{"compound": "Ti2BN", "space_group": "Cmcm", "method": "r2SCAN", "superconducting temperature at other mu star (0.10) [K]": 0.93, "superconducting temperature at other mu star (0.16) [K]": 0.00}
{"compound": "Ba2In4PdPt", "space_group": "No. 38", "method": "r2SCAN", "superconducting temperature at other mu star (0.10) [K]": 0.19, "superconducting temperature at other mu star (0.16) [K]": 0.00}
{"compound": "InLa2Rh2", "space_group": "No. 127", "method": "r2SCAN", "superconducting temperature at other mu star (0.10) [K]": 5.9, "superconducting temperature at other mu star (0.16) [K]": 3.9}
{"compound": "CaLaPtZn", "space_group": "Amm2", "method": "PBEsol + spin-orbit coupling", "superconducting temperature at other mu star (0.10) [K]": 1.7, "superconducting temperature at other mu star (0.16) [K]": 0.66}
{"compound": "Heusler AgAuZn2", "method": "r2SCAN", "superconducting temperature at other mu star (0.10) [K]": 0.63, "superconducting temperature at other mu star (0.16) [K]": 0.14}
{"compound": "AsS2Sc3", "space_group": "No. 71", "method": "r2SCAN", "superconducting temperature at other mu star (0.10) [K]": 1.3, "superconducting temperature at other mu star (0.16) [K]": 0.23}